DFT results

When the a-Al₂O₃/W₃Pb interface is calculated with r2SCAN with HSE06 band edges (remark: a learned potential made the glass; doubtful), the p-type barrier height is 4.068 eV.
When GaN with an a-Ta₀.₉Pr₀.₁O₂.₄ overlayer is calculated with r2SCAN with hybrid band edges (remark: a learned potential made the glass; 4f levels left out), the hole injection barrier is 1.084 eV.
When a Cu (110) [Fm3̄m]/Bi₁₂SiO₂₀ (110) [I23] Schottky contact is calculated with r2SCAN+rVV10 with HSE06 band edges (remark: this method failed a lab check: a barrier's change between two metals on one substrate), the p-type barrier height is 2.22 eV.
We ran r2SCAN with HSE06 band edges on the a-ZrO₂/crystalline Ru₃Ta interface, interfacial oxygen 2 nm⁻² (remark: a learned potential made the glass; doubtful) and found that its p-type barrier height is 3.559 eV.
We ran r2SCAN with HSE06 band edges on the a-HfO₂/AgMn interface (remark: a learned potential made the glass; doubtful) and found that its p-type barrier height is 3.92 eV.
When the a-ZrO₂/Ta₃Ga interface is calculated with r2SCAN with HSE06 band edges (remark: a learned potential made the glass; doubtful), the p-type barrier height is 3.925 eV.
When Si (111) with a β-Si₃N₄ overlayer is calculated with r2SCAN with dielectric-dependent hybrid r2SCAN band edges (remark: this method missed its lab check), the hole injection barrier is 1.99 eV and the internal photoemission threshold is 5.12 eV. As measured, the interface of Si with Si3N4 (amorphous) has a valence band offset of 1.5 eV (Si's edge is the higher, film, high-field injection and XPS).
When 4H-SiC with an a-Dy₀.₈Be₀.₂O₁.₄ overlayer is calculated with r2SCAN with hybrid band edges (remark: a learned potential made the glass; 4f levels left out), the hole injection barrier is 2.287 eV.